Computed values

DFT (r2SCAN) gives the (1 0 2) facet of TiNbIr2 in P4/mmm (top layer Ir, then TiNb) a perpendicular relaxation of the outermost iridium atoms away from the slab's central plane of -0.38 Å.
r2SCAN+rVV10 predicts that the (0 1 0) facet of BaLaAgTe3 in Cmcm (top layer Ba, then 2 Te) has a perpendicular relaxation of the outermost barium atoms away from the slab's central plane of -0.67 Å.
r2SCAN+U predicts that the (0 0 1) facet of FeVO4 in Cmcm (top layer half a plane of Fe, then O) has a perpendicular relaxation of the outermost iron atoms away from the slab's central plane of -0.14 Å.
DFT (r2SCAN) gives the (0 0 1) facet of LaSb3O9 in Cmcm (top layer half a plane of LaO, then O) a perpendicular relaxation of the outermost oxygen atoms away from the slab's central plane of 0.06 Å and a perpendicular relaxation of the outermost lanthanum atoms away from the slab's central plane of -0.29 Å.
r2SCAN+rVV10 gives the (1 0 0) facet of La2Se2S in Cmc21 (top layer La2Se2S, then La2Se2S) a perpendicular relaxation of the outermost sulfur atoms away from the slab's central plane of 0.55 Å.
r2SCAN+rVV10 gives the (11-20) facet of InAlAs2 in R3m (top layer InAlAs2, then InAlAs2) a perpendicular relaxation of the outermost aluminum atoms away from the slab's central plane of -0.57 Å and a perpendicular relaxation of the outermost indium atoms away from the slab's central plane of -0.35 Å.
DFT (r2SCAN) gives the (0 1 0) facet of Ir3Si5 in P21/c (top layer half a plane of Ir2Si2, then Si, 2 Ir, Si, Si, 2 Si, 2 Ir, Si, Si, Ir, 2 Si, 2 Si, Ir, Si, Si, 2 Ir, 2 Si, Si, Si, 2 Ir, Si, Ir2Si2 and Si) a perpendicular relaxation of the outermost iridium atoms away from the slab's central plane of -0.16 Å and a perpendicular relaxation of the outermost silicon atoms away from the slab's central plane of -0.26 Å.
r2SCAN+U predicts that the (101) surface of PbCrO(BO3) in Pnma (ending in B over Pb) has a perpendicular relaxation of the outermost boron atoms away from the slab's central plane of -0.52 Å.